When MoCaF5 [No. 15] is calculated with r2SCAN+U, the average on-site force constant of Ca is 139 N/m, the average on-site force constant of Mo is 450 N/m and the average on-site force constant of F is 117 N/m.
When BiSbS3 [Pnma] is calculated with r2SCAN shifted to the HSE06 gap+SOC, the na(589 nm) is 3.79, the b-axis refractive index at 589 nm is 4.84 and the index of refraction along c at a wavelength of 589 nm is 4.58.